## Ba4SSb2 (space group I4/mmm)
r²SCAN+SOC results
unit cell volume: 614.9 Å³
number of formula units Z: 2

## CTa2Zn (space group R-3m)
r2SCAN results
unit-cell volume (hexagonal axes): 170.3 Å³
number of formula units Z: 3
volume per atom: 14.19 Å³

## Ga5Al2As5Sb2 (space group R3m)
SG4 results
unit-cell volume (hexagonal axes, 42 atoms): 1021 Å³
volume per atom: 24.32 Å³

## La2O7Zr2 pyrochlore
PBEsol results
cell volume V: 1238 Å³
number of atoms in the cell: 88

## As6Re4Se3 (space group R3m)
r2SCAN results
unit-cell volume (hexagonal axes, 39 atoms): 758.2 Å³

## AlMo2Nb (space group Ama2)
r2SCAN results
cell volume (16 atoms): 253.6 Å³

## Cu2GaS3 (space group Cc)
r2SCAN results
cell volume V (24 atoms): 436.6 Å³

## Ba3Al2Sb4 (space group C2/m)
r²SCAN+rVV10 results
unit cell volume (18 atoms): 626.0 Å³
volume per atom: 34.78 Å³

## CrMoN4W2 (space group P-6m2)
PBEsol results
unit cell volume (Z = 1): 75.43 Å³
volume per atom: 9.428 Å³

## AlGa (space group Cmmm)
PBEsol results
unit cell volume: 271.2 Å³
number of atoms in the cell: 16

## YAgS2 (space group C2)
PBEsol results
unit cell volume (8 atoms): 169.9 Å³

## CdMnTe2 (space group Cmmm)
CHGNet 0.3.0 (machine-learned potential) results
cell volume: 216.7 Å³
number of formula units Z: 2

## V3Rh5 (space group Amm2)
r2SCAN results
unit cell volume (16 atoms): 216.3 Å³

## Mo2S2Sb (space group P21/m)
CHGNet 0.3.0 (machine-learned potential) results
conventional cell volume (Z = 2): 192.5 Å³
volume per atom: 19.25 Å³

## ORb2Se2Zn2 (space group C2/m)
MACE-MPA-0 (machine-learned potential) results
volume of the conventional unit cell: 349.6 Å³
number of atoms in the cell: 14
volume per atom: 24.97 Å³

## AsPd5V (space group P4/mmm)
r2SCAN results
conventional cell volume: 108.5 Å³
number of formula units Z: 1